First-principles data

Nb6MoPd (I4/mmm), -1% biaxial strain in the (110) plane by r²SCAN => strain normal to the (110) plane 1.113 %
α-cristobalite SiO2 (P41212), +1% biaxial strain in the (110) plane by HSE06 => strain normal to the (110) plane 0.111 %